| compound | space group | method | optical permittivity ε_opt | refractive index n | linear birefringence | normal-incidence reflectance below the band gap | electronic polarizability [Å³ per formula unit] | highest longitudinal-optic (LO) polar mode frequency [1/cm] |
|---|---|---|---|---|---|---|---|---|
| Cu₃(SeO₃)₂F₂ | C2/m, #12 | r2SCAN+rVV10 and HSE06 | 3.44 | 1.85 | 0.203 | 0.090 | 18.1 | 872 |